* RuZn2Si (P63/mmc): r²SCAN interband ε2 (0.5 eV) 15, interband ε2 (0.75 eV) 12, interband ε2 (1 eV) 10, interband ε2 (1.25 eV) 13, interband ε2 (1.5 eV) 11, interband ε2 (2 eV) 15